Electrons in Ca7H12Cl2 [P-6] was studied in HSE06 + spin-orbit coupling, where its Seebeck coefficient at 900 K (doping 1e+18 per cm³) equals -803 μV/K, its Seebeck coefficient at 900 K (doping 1e+19 per cm³) equals -604 μV/K, its Seebeck coefficient at 900 K (doping 1e+20 per cm³) equals -407 μV/K and its Seebeck coefficient at 900 K (doping 1e+21 per cm³) equals -215 μV/K.
Negative charge carriers (e⁻) in Ga(SO4)F [C2/c] was studied in HSE06 + spin-orbit coupling, where its Seebeck coefficient at 900 K (doping 1e+18 per cm³) equals -550 μV/K, its Seebeck coefficient at 900 K (doping 1e+19 per cm³) equals -353 μV/K and its Seebeck coefficient at 900 K (doping 1e+20 per cm³) equals -168 μV/K.